DFT results

## GaBiK2I6 (#146)
r²SCAN+rVV10 results
Ga quadrupolar coupling magnitude: 1.60 MHz
highest zero-field quadrupole resonance frequency of the Ga nuclei: 0.799 MHz